formula; space group; functional; remark; energy of mixing from Ga3ScO6 and Ga3AlO6 in the R-3 structure [meV/atom]
Ga6ScAlO12; R-3; PBE0; doubtful: it includes the strain energy of another functional's geometry; -8.875